First-principles data

When Mn2Fe(PO4)3 in C2/c (at 300 K) is calculated with r²SCAN+U, the κ_lat (b axis) is 1.8 W/m·K and the κ_L,c is 1.2 W/m·K.
When TiVIr2 in P4/mmm is calculated with r2SCAN, the ⟨q_Bader⟩(Ti) is 1.55 e, the ⟨q_Bader⟩(V) is 1.17 e and the ⟨q_Bader⟩(Ir) is -1.36 e.
When monoclinic Pu3CrTl2O12 in C2/m, no. 12 is calculated with r²SCAN+U, the magnetization M is 0.44 μB/atom.
When Bi(0001) on MnP-type NiGe(111) is calculated with r²SCAN+rVV10, the interfacial cleavage energy is 0.77 J m-2, the work of adhesion (capped at twice the metal surface energy) is 0.62 J m-2, the equilibrium wetting angle θ_eq is 0 deg and the film–substrate separation is 2.17 Å.
We ran r²SCAN+U on CrV3O9 in C2/c and found that its valence-band hole effective mass at an angle of 9° to the reciprocal axis c* is 2.4 m₀ and its b-axis hole effective mass is 13 m₀.
When a random alloy of LaLuxSc1−xO3 (x = 0.75) in Pnma, no. 62 is calculated with HSE06, the calculated band gap with SOC is 5.84 eV, the calculated minimum direct band gap is 6.13 eV, the calculated band-gap bowing is 0.93 eV and the optical bowing coefficient including spin–orbit interaction is 1.23 eV.
When orthorhombic IrMn3TiHf3 in Pmmm, no. 47 is calculated with PBEsol, the volume is 15.1 A^3/atom.
We ran r²SCAN+rVV10 on monoclinic Cu2Se in C2/m, no. 12 and found that its energy per unit area required to peel a layer from the bulk is 25.4 meV/Å², its per-atom exfoliation energy is 61 meV atom⁻¹, its Fermi-level DOS of the isolated layer is 0.16 per eV per atom, its monolayer band overlap is 0.21 eV and its Φ_monolayer is 4.67 eV.